Within HSE06, Ni3In (space group P63/mmc) (remark: doubtful) is found to have a unit cell volume (Z = 2) of 105.1 Å³. Within HSEsol, NaCl-type potassium iodide is found to have a unit cell volume of 346.6 Å³ and a number of formula units Z of 4.